AFQMC on cohesion (with the RPA's size correction) run on baddeleyite (zirconia) finished: cohesive energy from auxiliary-field quantum Monte Carlo = 7.67 eV per atom, relative correlation contribution to the cohesive energy = 31 % [lab value: cohesive energy = 7.562 eV per atom (monoclinic, 0 K)]